AlBiSe [No. 62] by HSE06 hybrid DFT => calculated Eg^dir 1.408 eV, median ħω of optical transitions 4.122 eV
RbAuH2 [R-3m] by DSH => calculated Eg^dir 5.965 eV
SrZn2F6 [C2/m], (010) surface, 8.0 Å film by HISS => calculated Eg^dir 7.900 eV
I6SnZr [No. 148] by evGW0@r2SCAN => calculated Eg^dir 2.488 eV
O8V2W [No. 8] by r2SCAN meta-GGA (remark: doubtful: two programs disagree under PBEsol) => calculated Eg^dir 1.943 eV
As4SiSnZn2 [No. 121], -1.6% biaxial strain parallel to (001) by HSE06 hybrid DFT => calculated Eg^dir 0.846 eV, strain energy per atom 4.264 meV atom⁻¹, mean in-plane stress σ∥ (positive = tensile) -1.863 GPa
S2W [No. 187], at p = 1.5 GPa by rev-vdW-DF2 => calculated Eg^dir 1.907 eV; vs expt.: S2W (phase not stated) at ambient pressure: smallest direct gap = 1.93 eV (single crystal, 5 K, exciton transition at K point, optical absorption)
(0 1 0) Ag2GeHgSeTe3 surface [No. 8], t_film = 8.9 Å by r2SCAN meta-GGA => calculated Eg^dir 1.280 eV